Simulation summary

When cubic zirconium bismuth antimonide (Zr₆BiSb) (#200) is calculated with r2SCAN, the crystal density is 8.09 g/cm³, the energy above the convex hull of competing phases is 81 meV/atom, the atomisation energy per atom is 5.24 eV/atom and the N(E_F) is 1.35 per eV per atom.
We ran PBE on TlInS2 (R-3m) and found that its crystal density is 6.39 g/cm³, its energy above the convex hull of competing phases is 18 meV/atom and its atomisation energy per atom is 3.14 eV/atom.
We ran r2SCAN on cubic silver rhenium chloride (Ag₂ReCl₆) (#225) and found that its crystal density is 4.84 g/cm³, its energy above the convex hull of competing phases is 166 meV/atom and its atomisation energy per atom is 2.96 eV/atom.
When rhombohedral cobalt manganese sulfide (CoMnS₂) (#160) is calculated with r2SCAN, the crystal density is 3.79 g/cm³, the energy above the convex hull of competing phases is 21 meV/atom and the atomisation energy per atom is 4.26 eV/atom.
When Li₃OBr antiperovskite is calculated with r2SCAN, the crystal density is 3.14 g/cm³, the energy above the convex hull of competing phases is 40 meV/atom and the atomisation energy per atom is 3.63 eV/atom.
We ran r2SCAN on trigonal CaAlSiH (#156) and found that its crystal density is 2.29 g/cm³, its energy above the convex hull of competing phases is 5 meV/atom and its atomisation energy per atom is 3.64 eV/atom.
When orthorhombic Ag₃PO₄ (#31) is calculated with r2SCAN, the crystal density is 6.17 g/cm³ and the energy above the convex hull of competing phases is 15 meV/atom. Experiment gives Ag3PO4 (P-43n) a density of 6.37 g/cm³.
When hexagonal La-Rh-Al compound LaRh₃Al₂ (#191) is calculated with PBE, the crystal density is 7.83 g/cm³, the energy above the convex hull of competing phases is 61 meV/atom, the atomisation energy per atom is 5.61 eV/atom and the N(E_F) is 0.56 per eV per atom.